r²SCAN+rVV10 predicts that K₂AlBr₅ (space group #107) has a cell volume of 535.5 Å³ and a number of formula units Z of 2.
r²SCAN gives Y₅Au₂Sn (space group #140) a unit cell volume of 853.8 Å³ and a number of atoms in the cell of 32.
r²SCAN predicts that GeS₂ (space group #43) has a unit cell volume of 2002 Å³ and a number of atoms in the cell of 72.
PBEsol gives Na₂Zn (space group #140) (remark: doubtful: it relaxed to a cell whose proportions differ from the given one's by over 8%) a volume of the unit cell of 309.6 Å³ and a number of formula units Z of 4.
r²SCAN predicts that Sc₃ZrRu₄ (space group #166) has a unit-cell volume (hexagonal axes) of 396.2 Å³ and a number of atoms in the cell of 24.
vdW-DF3-opt2 gives CsCuS₆ (space group #2) a unit-cell volume of 785.3 Å³, a number of atoms in the cell of 32 and a volume per atom of 24.54 Å³.
HSE06 gives RuCuBi₂O₆ (space group #146) (remark: not the ground state; doubtful) a cell volume V (hexagonal axes) of 408.2 Å³ and a number of atoms in the cell of 30.
PBE predicts that Ta₃Ni₄Be₂Si₂ (space group #71) has a cell volume of 275.7 Å³, a number of atoms in the cell of 22 and a volume per atom of 12.53 Å³.
LDA predicts that ZrS₂ (space group #164) has a unit cell volume of 62.26 Å³ and a number of formula units Z of 1.
AM05 predicts that alpha-NaSbS₂ has a unit cell volume (16 atoms) of 384.3 Å³ and a volume per atom of 24.02 Å³.
rev-vdW-DF2 predicts that MgGeAs2 (space group I-42d) has a unit cell volume (16 atoms) of 401.6 Å³ and a volume per atom of 25.10 Å³.
rev-vdW-DF2 predicts that TaWTe₄ (space group #31) has a unit cell volume (Z = 2) of 311.5 Å³.
OFR2 predicts that Mo₃Rh₄Co (space group #35) has a volume of the conventional unit cell of 221.7 Å³, a number of formula units Z of 2 and a volume per atom of 13.86 Å³.
r²SCAN+rVV10 gives SrInSnH (space group #156) a conventional cell volume of 97.20 Å³ and a number of formula units Z of 1.
HSE06 gives Au₃Ag₆In₂ (space group #12) a cell volume (22 atoms) of 402.4 Å³.
r²SCAN gives GdCoSi₂ (space group #63) a volume of the conventional unit cell of 261.4 Å³ and a number of formula units Z of 4.
r²SCAN predicts that AlNbO₄ (space group #113) has a volume of the conventional unit cell of 123.8 Å³ and a number of atoms in the cell of 12.
r²SCAN+D4 gives BiAsO₃ (space group #14) a unit cell volume of 324.2 Å³ and a number of atoms in the cell of 20.
r²SCANh gives ilmenite-type NaBiO₃ a conventional cell volume (hexagonal axes) of 424.8 Å³ and a number of formula units Z of 6.
PBEsol predicts that Sc2TaNbO8 (space group C222) has a cell volume of 313.9 Å³ and a number of formula units Z of 2.
PET-OMat-S (machine-learned potential) gives Pb₂SnSe₂Te (space group #44) a unit cell volume of 374.7 Å³, a number of formula units Z of 2 and a volume per atom of 31.22 Å³.
r²SCAN predicts that RuIrBeO (space group P3m1) has a cell volume (Z = 6) of 251.5 Å³.
SevenNet-0 (machine-learned potential) gives SrPbHf₂O₆ (space group #38) a cell volume of 283.7 Å³ and a number of formula units Z of 2.
PBEsol gives Nb3W3Co6Ag (space group Cm) a unit cell volume (26 atoms) of 346.8 Å³ and a volume per atom of 13.34 Å³.
r²SCAN+SOC gives Ir₂PdGa₃ (space group #123) a volume of the unit cell (Z = 1) of 84.72 Å³.
HSE06+D3(BJ) predicts that 2H-TaTe₂ has a volume of the conventional unit cell of 148.1 Å³ and a number of atoms in the cell of 6.
r²SCAN predicts that LaHf₂Os₂ (space group #139) has a unit cell volume (Z = 2) of 223.6 Å³.
r²SCAN+rVV10 gives Ba₅Si₃ (space group #140) a cell volume (32 atoms) of 1176 Å³.
r²SCAN gives Zr₇Pt₁₀ (space group #64) a unit cell volume (68 atoms) of 1231 Å³ and a volume per atom of 18.11 Å³.
PBEsol predicts that Nb₃Ru₄Ti (space group #139) has a conventional cell volume of 242.5 Å³, a number of formula units Z of 2 and a volume per atom of 15.15 Å³.
r²SCAN-L predicts that Ta₄Mo₃ (space group #166) has a volume of the unit cell (hexagonal axes) of 357.5 Å³, a number of formula units Z of 3 and a volume per atom of 17.03 Å³.
r²SCAN gives La₃CuGeSe₇ (space group #173) a unit cell volume of 624.2 Å³ and a number of formula units Z of 2.